DFT results

[AMSET (r2SCAN's bands fitted to HSE06's, with spin-orbit coupling)] monoclinic GaPON₂ (No. 4), temperature: 300, bands: hse06, carriers: electrons, doping: 19: n-type Seebeck coefficient S (10¹⁹ cm⁻³, 300 K, AMSET) = -178 μV/K, AMSET power factor at 300 K and optimal electron doping = 3.7 μW/(cm K²), peak n-type thermoelectric power factor S²σ at 300 K along the most favorable axis, from AMSET = 4.0 μW/(cm K²), best-to-worst-axis S²σ ratio at 300 K from AMSET, at the electron concentration that maximizes the best-axis S²σ = 1.2, ZT at optimal n-type doping (T = 300 K, assumed κL) = 0.10